Simulation summary

Task: estimate the DFT-PBEsol result for the In2PAs-on-AlGaSb2 stack (AlGaSb2 strain −1%, anion-first sequence).
Answer: absolute strain in the barrier layer 1.52 %